{"formula": "CsErO2", "sg": "P63/mmc", "xc": "PBEsol, with HSE06's band energies", "acoustic phonons' share of the holes' resistance, to the nearest 5% [%]": 0.00, "momentum relaxation time of holes [fs]": 8, "hole mobility along c, where the crystal is tetragonal, trigonal or hexagonal [cm²/(V s)]": 17, "hole mobility from full matrix elements, along the best axis [cm²/(V s)]": 17, "size of the Seebeck coefficient with 10¹⁸ holes per cm³, by that model [μV/K]": 500, "holes' density-of-states mass on HSE06's bands [mₑ]": 1.62}